DFT results

| Crystal | Symmetry | Case | Theory | Remark | Result |
|---|---|---|---|---|---|
| Cs1 F6 Ni2 | Fd-3m | calculated at 300 K | r2SCAN+U | - | frequency below which phonons contribute 50% of κL in 100 nm grains 123 cm-1; frequency below which phonons contribute 90% of κL in 100 nm grains 363 cm-1 |
| Sn13 Y5 | Immm | - | DFT (r2SCAN) | - | orbital-resolved DOS at EF for Y 4d (eV⁻¹ per Y atom) 0.45; orbital-resolved DOS at EF for Sn 5s (eV⁻¹ per Sn atom) 0.045; orbital-resolved DOS at EF for Sn 5p (eV⁻¹ per Sn atom) 0.28 |
| Cd5 O1 S4 | I-4m2 | electrons | r2SCAN + spin-orbit coupling | - | Seebeck coefficient (1e+18 cm⁻³ doping, 300 K) -250 uV/K; Seebeck coefficient (1e+19 cm⁻³ doping, 300 K) -93 uV/K; Seebeck coefficient (1e+20 cm⁻³ doping, 300 K) -26 uV/K |
| Mg2La2Sb2N | I4/mmm | - | r2SCAN-L | - | electronic DOS in a window of about ±0.2 eV centered on the Fermi energy 0.352 states/eV per atom |
| Nb4 Sn1 Ti1 | Cmmm | - | DFT (r2SCAN) | - | incompressibility 156 GPa |
| Co6 Ga5 Ta1 | Cmmm | - | DFT (r2SCAN) | - | N(EF) with SOC 0.31 per eV per atom |
| MoPt2-type WPt2 | - | calculated at 300 K | DFT (r2SCAN) | - | phonon frequency below which 50% of the heat is carried 105 cm-1; phonon frequency below which 90% of the heat is carried 140 cm-1 |
| Cs2TlGaSe6 | Cm | - | HISS | - | calculated Eg 1.03 eV |
| C4 Nb1 Zr3(01-18) surface | R-3m | outermost layer C4 Nb1 Zr3, subsurface C4 Nb1 Zr3 | DFT (r2SCAN) | - | outward relaxation of surface Zr atoms relative to the slab center -0.06 Å; outward relaxation of surface Nb atoms relative to the slab center -0.25 Å |
| Cu1 La2 Ni3 Sb4 | P-4m2 | - | DFT (r2SCAN) | - | ⟨V_Bader⟩(La) 22.4 Å3; ⟨V_Bader⟩(Ni) 15.4 Å3; ⟨V_Bader⟩(Cu) 15.1 Å3; ⟨V_Bader⟩(Sb) 24.8 Å3 |
| Cu1 Mg1 Sb1(10-10) surface | P6_3mc | 15.0 Å thick layer | r2SCAN+SOC | - | calculated Eg 0.00 eV |
| bixbyite In2O3 | Ia-3 | defect pair of an In vacancy defect and an O vacancy defect (Vac_In–Vac_O) | PBE0 | the host may rearrange around v_In–v_O(+3); the host may rearrange around v_In–v_O(+2) | E(+3/+2) - E_VBM 0.71 eV |
| Ag2 Br9 K3 Mn1 | P-3m1 | - | hybrid DFT (HSE06) | - | calculated Eg 0.00 eV |
| B2 Co2 O5(10-2) surface | P-1 | outermost layer O, subsurface O and Co2B2O, from the bulk band edges | r2SCAN+U | - | E_vac − E_VBM 6.06 eV |
| Al3 B1 Ga1 N5 | R3m | constrained to the InAl3BN5 lattice | hybrid DFT (HSE06) | - | calculated smallest direct gap 3.975 eV |
| P213 RuSi(100) on P3121 GeO2(10-11) | - | - | r2SCAN+rVV10 | - | shortest interfacial contact distance 1.71 Å |
| Au3 Bi3 Se1 Te5 | Cm | - | HISS | doubtful: the cells may differ in a second way, such as a distortion that only some of them made, so their differences needn't come from the stated change | average volume per atom 30.6 A^3/atom |
| As1 Te5 | Cmmm | - | r2SCAN+rVV10 | - | bulk resistivity times mean free path along the axis where the product is largest 23.6 ×10⁻¹⁶ Ω m² |
| Cs10Pt3Ge4 | I-42m | - | DFT (r2SCAN) | - | calculated Eg 1.26 eV |
| As2 S4 Sr1 | P1 | - | r2SCAN+rVV10 | - | incompressibility 25 GPa |
| Ba1 Mo1 O6 Se1(11-1) surface | P2_1/c | outermost layer O, subsurface BaOSe and O, from the bulk band edges | hybrid DFT (HSE06) | - | CBM depth below vacuum 2.78 eV |
| Ba1 Gd2 Ni1 O5 | Immm | - | r2SCAN+U and HSE06 | - | high-frequency relative permittivity 4.24; phonon contribution to the static permittivity 20.1; index of refraction (n) 2.06; double refraction 0.041; sub-gap reflectivity R 0.120; electronic polarizability αe 15.7 Å³ per formula unit |
| Ba1 Mn2 O9 P2 | C2 | - | r2SCAN+U | without LO-TO splitting | ω_max(Γ) 1133 cm-1 |
| La1 O1 S1 | I4/mmm | - | hybrid DFT (HSE06) | - | calculated smallest direct gap 3.124 eV |